Simulation summary

According to MACE-MPA-0 (machine-learned potential), Li₃VSe₂Te₂ (Cmm2, #35) has a unit cell volume of 532.4 Å³, a number of atoms in the cell of 16 and a volume per atom of 33.27 Å³.

According to r2SCAN meta-GGA, zinc silicate (Zn₂SiO₄) (Pbca, #61) has a unit cell volume (Z = 8) of 644.6 Å³ and a volume per atom of 11.51 Å³.

According to GGA-PBE, NaNbSe₂ (P6₃/mmc, #194) has a cell volume of 166.0 Å³ and a number of atoms in the cell of 8.

At the AM05 level, Cs2AuCuO2 (C2/m) shows a unit cell volume of 342.8 Å³ and a number of formula units Z of 2.